Computed values

compound, symmetry, case, functional, result
AlFe2Si, P4/mmm, -3.6% (100) biaxial strain, MACE-MPA-0 (machine-learned potential), "energy relative to the unstrained cell 36.79 meV/atom; mean in-plane stress, positive in tension -15.21 GPa"
PbCdBr2I2, C2/m, +1.12% shear strain between [010] and [001], rVV10, energy relative to the unstrained cell 0.153 meV/atom; shear stress 0.121 GPa